First-principles data

r²SCAN with HSE06 band edges predicts that a Rh monovacancy in TiFeRhAl (F-43m, no. 216) (at the allowed chemical potentials that minimize its formation energy) has an energy of formation for net charge 0 with the electron chemical potential at the VBM of 2.56 eV, an energy of formation for net charge -1 with the electron chemical potential at the VBM of 2.56 eV, an energy of formation for net charge -2 with the electron chemical potential at the VBM of 2.57 eV and an energy of formation for net charge -3 with the electron chemical potential at the VBM of 2.59 eV.
r²SCAN gives pyrostilpnite silver orthothioantimonite a closest Ag–S contact distance of 2.43 angstrom and a closest Sb–S contact distance of 2.45 angstrom.
r²SCAN gives Nb2MoIr (P4/mmm, no. 123) an average Bader volume of Nb of 13.5 Å³, an average Bader volume of Mo of 17.1 Å³ and an average Bader volume of Ir of 21.4 Å³.
HSE06+SOC predicts that conduction electrons in irarsite (IrAsS) (P2_13, no. 198) has a peak relaxation-time-normalized power factor at 300 K of 7.2 ×10¹⁰ W/(m K² s), a peak relaxation-time-normalized power factor at 600 K of 28 ×10¹⁰ W/(m K² s) and a peak relaxation-time-normalized power factor at 900 K of 50 ×10¹⁰ W/(m K² s).
r²SCAN+U gives Sm2CuO4 (Cmce) a density of 7.71 g/cc and an E_hull (compound itself excluded from the hull) of -11 meV per atom.
r²SCAN+U gives La2CoPdO6 (P2_1/c, no. 14) a mean Co spin moment together with the spin it induces in its surroundings of 3 Bohr magnetons.
r²SCAN with HSE06 band edges predicts that a Li monovacancy in lithium metahafnate (C2/c, no. 15) (at (0, 0.92, 0.25) on a 4e lattice site) (remark: further charges may be stable) has a ZPL energy for electron capture by the 0 charge state of 4.87 eV, a relaxation energy E_rel (electron capture, initial charge 0) of 1.54 eV, a mean energy of the phonons coupled to electron capture by a center of charge 0 of 55 meV, a lower-bound Huang-Rhys factor for capture of an electron by the defect with charge 0 of 28.1, a classical NMP barrier (e⁻ capture, initial charge state 0) of 1.80 eV and a peak emission energy E_em for electron capture at charge 0 (if radiative) of 3.33 eV.
r²SCAN+rVV10 predicts that a cubic Bi2Sn2O7(110)/monoclinic Cu2GeS3(010) junction has a shortest film–substrate distance of 1.78 angstrom.
r²SCAN predicts that CuAu2Te4 (C2/m, no. 12) has a single-crystal elastic constant C44 of 17.6 GPa, a single-crystal elastic constant C55 of 20.2 GPa, a single-crystal elastic constant C66 of 16.6 GPa, a single-crystal elastic constant C15 of -4.6 GPa, a single-crystal elastic constant C25 of -3.2 GPa and a single-crystal elastic constant C35 of -1.4 GPa.
r²SCAN gives AgInF4 (C2/c) a mean atomic volume of 14.4 Å^3/atom.
r²SCAN+rVV10 gives ordered Hg0.75Zn0.25S (P-43m, no. 215) a density of 6.92 g/cc, an E_hull (compound itself excluded from the hull) of 42 meV per atom and an E_coh of 2.41 eV per atom.
r²SCAN predicts that Cd in place of Al or Ga at the interface of Al0.25Ga0.75As on GaAs(001) (1.56×10¹⁴ per cm²) has an energy change on moving the impurity from the main interface site to the Ga site in the bulk of Al0.25Ga0.75As of 0.02 eV and an energy change on moving the impurity from the main interface site to the Al site in the bulk of Al0.25Ga0.75As of 0.04 eV.